Simulation summary

[r2SCAN] B2 nickel monoaluminide, Ru substituting for Ni, 1/16 substitution: substitutional energy = -0.14 eV